SrZnOSe (Cmc21) was studied in r2SCAN (remark: without LO-TO splitting), where its highest-frequency Γ mode without LO–TO splitting equals 540 cm⁻¹.
the yttrium vanadium boride YVB4 (No. 191) was studied in r2SCAN, where its ΔHf equals -0.71 eV/atom.
the rubidium thallium calcium chloride RbTlCaCl6 (No. 149) was studied in r²SCAN+rVV10, where its dNN(Tl–Cl) equals 2.61 Å, its dNN(Ca–Cl) equals 2.73 Å and its dNN(Rb–Cl) equals 3.24 Å.
the strontium copper phosphide SrCu2P2 (No. 129) was studied in r2SCAN, where its Drude plasma energy ħΩ_p equals 4.59 eV, its √⟨v_F²⟩ equals 6.33 ×10⁵ m/s, its product of electrical resistivity ρ and carrier mean free path λ equals 15.8 ×10⁻¹⁶ Ω m², its lowest plasma frequency ωp equals 2.40 eV, its maximum Drude plasma frequency equals 5.35 eV and its resistivity scaling figure of merit ρλ for the best axis equals 11.7 ×10⁻¹⁶ Ω m².
Interstitial W in rhombohedral YOF (R-3m) was studied in r²SCAN with HSE06 band edges (remark: further charges may be stable), where its number of unpaired electrons per defect of charge +6 equals 0.00, its number of unpaired electrons per defect of charge +4 equals 2, its number of unpaired electrons per defect of charge +3 equals 1, its number of unpaired electrons per defect of charge +2 equals 0.00, its number of unpaired electrons per defect of charge +1 equals 1 and its number of unpaired electrons per defect of charge 0 equals 0.00.
Within r²SCAN shifted to the HSE06 gap, the bismuth copper platinum sulfide BiCuPtS3 (No. 19) is found to have a calculated absorption onset relative to the band gap of 0.14 eV, an E_onset (direct absorption, α = 10/μm) of 1.64 eV, an absorption coefficient at 589 nm from direct transitions of 36 per μm and an ideal PCE at 0.5 μm absorber thickness (direct transitions only) of 29.0 %.
L12 FePd3 was studied in vdW-DF2, where its μ_spin(Fe) equals 3.31 Bohr magnetons and its μ_spin(Pd) equals 0.33 Bohr magnetons. In the lab, it shows an ordered moment of 3.1 μB (Cu3Au type, for Fe, atomically ordered, neutron diffraction) and an ordered moment of 0.34 μB (Cu3Au type, for Pd).
Within r²SCAN+rVV10, the lithium lanthanum iron oxide LiLa2FeO6 (No. 148) is found to have a largest atom-resolved magnetic moment of 2.35 Bohr magnetons, a magnetization of 0.00 T and an energy by which FM order is favored over the best competing order of -13 meV per magnetic atom.